Calculated properties

Y3MgIn4Te8 in R-3m, no. 166 | r²SCAN+rVV10 | formation energy per atom -1.0 eV/atom
orthorhombic lanthanum scandate in Pnma, no. 62 | rVV10 | formation energy per atom -3.8 eV/atom
Fe4Ni3Si in Immm, no. 71 | r2SCAN | formation energy per atom -0.2 eV/atom
Pd5PtSn4 in Immm, no. 71 | r2SCAN | formation energy per atom -0.4 eV/atom
ordered Sr0.5Ca0.5TiO3 in Cmcm, no. 63 | r2SCAN | formation energy per atom -3.4 eV/atom
CuMgGeO4 in Imma, no. 74 | r2SCAN | formation energy per atom -1.8 eV/atom
Ca2MgRhO6 in C2/m | r2SCAN | formation energy per atom -2.2 eV/atom
HfRuIn5 in P4/mmm | r2SCAN | formation energy per atom -0.2 eV/atom
NaAg7Cd4Si4Te8Se8 in P1, no. 1 | r²SCAN+rVV10 | formation energy per atom -0.3 eV/atom
KLiBiCl5 in C2/c, no. 15 | r²SCAN+rVV10 | formation energy per atom -1.7 eV/atom
Fr2PdF5 in P4/mmm | PBEsol | formation energy per atom -2.1 eV/atom
AuGe12Si16P3 in P1, no. 1 | r2SCAN | formation energy per atom 0.0 eV/atom
ordered Sr0.5Ca0.5ZrO3 in P4/mmm, no. 123 | WC (remark: doubtful: it includes the strain energy of another functional's geometry) | formation energy per atom -3.3 eV/atom
KAu2 in Imma, no. 74 | SOGGA | formation energy per atom 0.0 eV/atom
VMo2NbO8 in P2/m, no. 10 | PBEsol | formation energy per atom -2.2 eV/atom
In2CrF4 in I4/mmm, no. 139 | r²SCAN+U | formation energy per atom -2.1 eV/atom
Ge5Te6 in C2/c, no. 15 | r2SCAN | formation energy per atom 0.0 eV/atom
TmAu3 in Pmmn, no. 59 | HSE06, corrected for spin-orbit coupling | formation energy per atom -0.7 eV/atom
B7P3As2Sb2 in R3m, no. 160 | PET-MAD-S 1.6 (machine-learned potential) | formation energy per atom 0.0 eV/atom
MoWSi4 in Cmmm | PET-MAD-S 1.6 (machine-learned potential) | formation energy per atom -0.4 eV/atom
Ba6SrCa8 in R-3 | r2SCAN | formation energy per atom 0.1 eV/atom
BeAl2C2 in Ibca | HSEsol | formation energy per atom -0.1 eV/atom
In2Al4N3Sb3 in P3m1, no. 156 | MACE-MPA-0 (machine-learned potential) (remark: doubtful: it relaxed to a cell whose proportions differ from the given one's by over 8%) | formation energy per atom -0.1 eV/atom
Rh4Cu15Au in P4/mmm | r2SCAN | formation energy per atom 0.0 eV/atom